Calculations on Cu at the Mn position in CrMn2Pt (#123) (doped with 12.5% copper) with PBEsol+DMFT yield a largest lasting moment of a d shell in the paramagnet of 3.050 μB and a largest instantaneous moment of a d shell of 3.349 μB. Calculations on V12Si5O24 (C2) with r2SCAN+U yield a formation energy of -2.56 eV/atom. Calculations on BaO5PdPr2 (#127) (at a temperature of 300 K) with r²SCAN yield a median free path (heat carriers) of 7.2 nm, a median speed (heat carriers) of 2.4 km/s and a median lifetime (heat carriers) of 4.1 ps. Calculations on a Bi interstitial in Al5Bi3O12 (#230) with r2SCAN with HSE06 band edges yield a zero phonon line (hole capture at charge +1) of 2.43 eV and a relaxation energy (hole capture at charge +1) of 1.81 eV. With r²SCAN, we obtain for In2Ni5 (#66) (+3% biaxial strain parallel to (001), zero out-of-plane strain) a mean distance to the nearest neighbour of 2.519 Å, a shortest distance from In to its first shell of neighbours of 2.644 Å and a longest distance from In to its first shell of neighbours of 2.814 Å. Calculations on Al2GaLuO6 (#160) with r2SCAN+D3(BJ) yield a lowest optical phonon at the zone centre (negative if imaginary) of 91.26 cm⁻¹, a mean electronic relative permittivity of 3.605, a long-wavelength refractive index (mean over directions) of 1.899 and a birefringence (extraordinary less ordinary index) of -0.050. Calculations on Al3CoSi2Ti3 (#189) with r²SCAN yield a field gradient Vzz (Si) of -1.25 ×10²¹ V/m² and a field gradient's asymmetry (Si) of 0.00. With r2SCAN+rVV10, we obtain for Cd3HgTe4 (#215) a bulk over shear modulus of 3.17, a longitudinal sound speed of 3.11 km/s, a transverse sound speed of 1.47 km/s, a mean sound speed of 1.65 km/s, a Debye temperature of 151 K and a minimum lattice thermal conductivity of 0.32 W/(m K).